Q: What does DFT (PBE) give for HfMoTi2O8 (space group Cmm2)?
A: The cell volume V (24 atoms) is 274.3 Å³.

Q: What does r2SCAN+rVV10 give for C26H16N8O2 (space group P-1)?
A: The volume of the unit cell (Z = 1) is 520.0 Å³.

Task: estimate the optPBE-vdW result for Ca4Se3 (space group R-3m).
Answer: unit cell volume (hexagonal axes) 614.8 Å³, number of formula units Z 3 and volume per atom 29.28 Å³

Task: estimate the DFT (PBEsol) result for RbO (space group P63/mmc).
Answer: unit cell volume 164.1 Å³ and number of atoms in the cell 8

Q: What does DFT (PBEsol) give for Ca2Sc3Se6 (space group C2/m)?
A: The volume of the conventional unit cell is 516.5 Å³ and the number of formula units Z is 2.

Task: estimate the r2SCAN+rVV10 result for Y2BiTe3 (space group P-4m2).
Answer: unit cell volume (6 atoms) 175.9 Å³

Task: estimate the DFT (PBEsol) result for NbVO5 (space group P4/nmm).
Answer: unit cell volume 186.2 Å³ and number of formula units Z 2

Q: What does r2SCAN+D3(BJ) give for alpha-nitrogen (space group Pa-3) (remark: doubtful: two programs disagree under rVV10)?
A: The cell volume V is 171.7 Å³, the number of atoms in the cell is 8 and the volume per atom is 21.46 Å³.

Task: estimate the MACE-MPA-0+D3(BJ) (machine-learned potential) result for CaAl2Si2-type BaMg2As2.
Answer: unit cell volume 132.0 Å³ and number of formula units Z 1

Q: What does HSE06 hybrid DFT give for matlockite (lead chlorofluoride)?
A: The cell volume V is 124.2 Å³, the number of formula units Z is 2 and the volume per atom is 20.70 Å³.

Q: What does DFT (PBEsol) give for ZnCd4Se5 (space group I-4)?
A: The cell volume V is 539.0 Å³ and the number of atoms in the cell is 20.

Task: estimate the DFT (PBEsol) result for TiNbCu2Al4 (space group P-4m2).
Answer: cell volume (8 atoms) 118.1 Å³

Task: estimate the DFT (PBE) result for NiCuAl (space group P3m1).
Answer: unit cell volume (3 atoms) 37.57 Å³

Task: estimate the r2SCAN+rVV10 result for ZnV2O2F8 (space group P-1).
Answer: unit cell volume (13 atoms) 173.8 Å³ and volume per atom 13.37 Å³

Task: estimate the r2SCAN meta-GGA result for Sr2WO4 (space group Fmmm).
Answer: volume of the conventional unit cell 397.1 Å³ and number of atoms in the cell 28

Task: estimate the PBE+D3(BJ) result for Mg2CdHgI8 (space group Pm).
Answer: conventional cell volume 477.5 Å³ and number of formula units Z 1

Q: What does r2SCAN meta-GGA give for NaPtCd2 (space group Fm-3m)?
A: The cell volume (16 atoms) is 298.1 Å³ and the volume per atom is 18.63 Å³.

Task: estimate the r2SCAN+rVV10 result for Cs2NpBr2Cl4 (space group I4/mmm).
Answer: cell volume V 607.0 Å³ and number of formula units Z 2

Task: estimate the SevenNet-0 (machine-learned potential) result for Rh2LiSi2 (space group P4/mbm).
Answer: conventional cell volume 137.8 Å³ and number of formula units Z 2

Q: What does DFT (PBE) give for wurtzite cadmium telluride?
A: The volume of the unit cell is 145.9 Å³, the number of atoms in the cell is 4 and the volume per atom is 36.48 Å³.

Task: estimate the BLYP result for Sn2SiGeO8 (space group Pmmm).
Answer: unit cell volume 138.4 Å³, number of atoms in the cell 12 and volume per atom 11.54 Å³

Task: estimate the PBE+U result for Hg3Co3B4O12 (space group R3).
Answer: volume of the conventional unit cell (hexagonal axes) 842.8 Å³ and number of formula units Z 3

Q: What does HISS give for V2Tl (space group I4/mmm)?
A: The unit cell volume (6 atoms) is 95.06 Å³.

Task: estimate the PBE+U result for BaEu3F4Cl4 (space group P4mm).
Answer: conventional cell volume (Z = 1) 255.6 Å³